Calculated properties

GGA-PBEsol predicts that rocksalt LaP has a unit cell volume of 215.1 Å³, a number of atoms in the cell of 8 and a volume per atom of 26.88 Å³.
r²SCAN gives tetragonal Ir<sub>3</sub>Ni<sub>2</sub>Os in P4/mmm a unit cell volume (6 atoms) of 78.12 Å³.